Simulation summary

Q: What does DFT (r2SCAN) give for Y2Pd3GaSi4 (space group P-4m2)?
A: The colour CIELAB (L*) is 75, the colour CIELAB (a*) is 0.00, the colour CIELAB (b*) is 1 and the colour CIELAB (C*) is 1.